DFT results

crystal & space group & theory & result \\
\hline
As$_{2}$O$_{8}$RuTi & Amm2 & r2SCAN & density ρ 4.667 g/cm^3; mean NN distance 1.843 Å; lattice parameter a 5.339 Å; b-axis lattice constant 3.744 Å; lattice parameter c 15.20 Å; ⟨d$_{NN}$⟩ (As site, 6-fold coordination) 2.207 Å \\
Fe$_{2}$RuTi$_{3}$ & P4/mmm & r2SCAN & real part ε$_{1}$ of the complex permittivity for 633 nm light 16; Im(ε) at 633 nm 31 \\
Br$_{6}$CaLiY & P$\bar{3}$1c & HSE06 & calculated electronic band gap 5.21 eV \\
Bi$_{5}$LaO$_{9}$ & Cm & r²SCAN+rVV10 & formation enthalpy -1.70 eV/atom \\